calcium palladium arsenide (CaPd6As4) (P-6m2)
functional: DFT (r2SCAN)
bulk modulus: 132 GPa

intermetallic CoIn8 (P-62m)
functional: DFT (r2SCAN)
bulk modulus: 48 GPa